Computed values

According to r²SCAN, Ba3Au2In9 (space group Immm) has a nearest-neighbour Au–In distance of 2.84 Å, an In–In nearest-neighbor distance of 2.99 Å and a nearest-neighbour Ba–In distance of 3.57 Å.
According to r²SCAN, Y<sub>2</sub>Ni<sub>2</sub>In (space group Cmmm) has a Ni–Ni nearest-neighbor distance of 2.39 Å, a nearest-neighbour Y–Ni distance of 2.82 Å and a nearest-neighbour Ni–In distance of 2.85 Å.
At the r2SCAN+rVV10 level, Ge4Se3S (space group P-1) shows a nearest-neighbour Ge–S distance of 2.43 Å and a nearest-neighbour Ge–Se distance of 2.55 Å.
According to r²SCAN, Pt<sub>7</sub>Ag<sub>4</sub> (space group Cm) has a nearest-neighbour Pt–Ag distance of 2.75 Å, a Pt–Pt nearest-neighbor distance of 2.75 Å and an Ag–Ag nearest-neighbor distance of 2.76 Å.
At the r²SCAN level, La<sub>2</sub>NiGa<sub>3</sub> (space group Fmmm) shows a nearest-neighbour Ni–Ga distance of 2.41 Å, a nearest-neighbour La–Ni distance of 3.19 Å and a nearest-neighbour La–Ga distance of 3.22 Å.
At the r²SCAN level, Ti<sub>2</sub>Pd<sub>9</sub>Ag (space group P4/mmm) shows a nearest-neighbour Ti–Pd distance of 2.66 Å, a Pd–Pd nearest-neighbor distance of 2.73 Å and a nearest-neighbour Pd–Ag distance of 2.77 Å.
At the r²SCAN level, BaCa<sub>2</sub>Ag (space group P4/mmm) shows a nearest-neighbour Ca–Ag distance of 3.23 Å and a Ba–Ba nearest-neighbor distance of 3.82 Å.
At the r²SCAN level, VFe<sub>2</sub>B<sub>4</sub> (space group Immm) shows a B–B nearest-neighbor distance of 1.73 Å, a nearest-neighbour Fe–B distance of 2.12 Å and a nearest-neighbour V–B distance of 2.27 Å.
According to r²SCAN, Cs2Cr2UO9(NO3)2 (space group P-1) has a nearest-neighbour N–O distance of 1.21 Å, a nearest-neighbour Cr–O distance of 1.59 Å, a nearest-neighbour U–O distance of 1.77 Å and a nearest-neighbour Cs–O distance of 3.10 Å.
At the r²SCAN level, SrPd<sub>2</sub>Sn<sub>4</sub> (space group Pnma) shows a nearest-neighbour Pd–Sn distance of 2.75 Å and a nearest-neighbour Sr–Sn distance of 3.28 Å.
According to r²SCAN, Sc<sub>2</sub>CuGa<sub>3</sub> (space group Fmmm) has a nearest-neighbour Cu–Ga distance of 2.40 Å and a nearest-neighbour Sc–Ga distance of 2.92 Å.
According to r2SCAN+rVV10, Rb<sub>2</sub>SeBr<sub>4</sub> (space group I4/mmm) has a nearest-neighbour Se–Br distance of 2.62 Å and a nearest-neighbour Rb–Br distance of 3.49 Å.